{"formula": "defect chalcopyrite CdIn₂Te₄", "xc": "PET-OMAD-S (machine-learned potential)", "unit-cell volume (14 atoms) [Å³]": 481.9, "volume per atom [Å³]": 34.42}
{"formula": "Co6Zn3Al2Ga", "sg": "Cmmm", "xc": "GGA-PBEsol", "unit cell volume [Å³]": 270.8, "number of formula units Z": 2}
{"formula": "NbSn₂", "sg": "Fddd", "xc": "GGA-PBE", "conventional cell volume (48 atoms) [Å³]": 1096, "volume per atom [Å³]": 22.82}
{"formula": "ZnSnAsSb", "sg": "I2₁2₁2₁", "xc": "GGA-PBEsol", "volume of the conventional unit cell (16 atoms) [Å³]": 447.9}